Simulation summary

According to r2SCANh, CsZnAs (P63/mmc) has a unit cell volume of 184.2 Å³ and a number of formula units Z of 2.
According to PET-MAD-S 1.6 (machine-learned potential), In₂GaAs₂Sb (I4mm, No. 107) has a unit cell volume (Z = 2) of 282.4 Å³.
At the r²SCAN level, LiAsO₃ (C2/c, No. 15) shows a cell volume V (Z = 8) of 463.6 Å³.
At the r2SCAN+U level, HgNiMn2O6 (R-3) shows a unit cell volume (hexagonal axes) of 638.4 Å³ and a number of formula units Z of 6.
At the r²SCAN level, Cu₃AuZn₂ (C2/c, No. 15) shows a unit cell volume (24 atoms) of 322.1 Å³ and a volume per atom of 13.42 Å³.
At the r²SCAN level, La₃Ni (Pnma, No. 62) shows a cell volume of 487.7 Å³ and a number of atoms in the cell of 16.
According to PET-OMat-S (machine-learned potential), TaNb₂CN₂ (Immm, No. 71) has a volume of the unit cell (Z = 2) of 134.6 Å³.
At the r²SCAN level, MnPb₈O (C2/m, No. 12) shows a volume of the unit cell (40 atoms) of 1102 Å³.
According to GGA-PBEsol, Cd₂ZrN₂ (P3̄m1, No. 164) has a cell volume of 72.30 Å³, a number of formula units Z of 1 and a volume per atom of 14.46 Å³.
According to r²SCAN, Nb₁₂MoO₃₃ (P1, No. 1) has a volume of the unit cell (Z = 1) of 638.0 Å³.
According to r²SCAN, TaNb₄W₄ (I4/mmm, No. 139) has a unit cell volume of 304.9 Å³ and a number of formula units Z of 2.
According to GGA-PBEsol, Mg₂SSe (R3̄m, No. 166) has a volume of the conventional unit cell (hexagonal axes, 12 atoms) of 225.1 Å³.